Calculated properties

MoSi2N4 on Mo0.25W0.75Te2 | r²SCAN+rVV10 with HSE06 band edges | conduction-band offset (top layer minus the bottom layer): -0.043 eV
monoclinic Y2PdGa2 (C2/m) | AM05 | density of states N(E) averaged over approximately EF ± 0.4 eV: 0.754 states/eV per atom
tetragonal Au6ZnCu (P4/mmm) | PBEsol | calculated VBM–CBM gap: 0.0 eV
tetragonal Ag2GaBSe4 (I-4), electrons | HSE06 with spin–orbit coupling | thermopower at 300 K for a doping level of 1e+18 cm⁻³: -246 μV K⁻¹ | thermopower at 300 K for a doping level of 1e+19 cm⁻³: -88 μV K⁻¹ | thermopower at 300 K for a doping level of 1e+20 cm⁻³: -24 μV K⁻¹
hexagonal Hf3V2Ge3 (P63/mcm) | r2SCAN | 4p-projected electron count per Ge site in the occupied bands: 3.1 | occupied Ge 4p band center relative to the Fermi level: -3.53 eV
monoclinic In2S5 (Cc) | r2SCAN | refractive index n for polarisation along θ = 88° from z, φ = 180° from x: 2.462 | refractive index for light polarized along the b axis: 2.553 | refractive index n for polarisation along θ = 2° from z, φ = 0° from x: 2.664
witherite (BaCO3) (Pnma), F(O), defect on 8d at 0.08, 0.04, 0.82, under the growth conditions where it forms most easily | r²SCAN with HSE06 band edges | defect formation energy with EF halfway between the VBM and CBM: 2.08 eV
chalcopyrite AgGaS2 (I-42d), interstitial S, in the growth that favours it most | r²SCAN with HSE06 band edges | formation energy (charge +2, Fermi level at VBM): 1.11 eV | formation energy (charge +1, Fermi level at VBM): 1.06 eV | formation energy (charge 0, Fermi level at VBM): 1.65 eV | formation energy (charge -1, Fermi level at VBM): 4.33 eV | formation energy (charge -2, Fermi level at VBM): 6.27 eV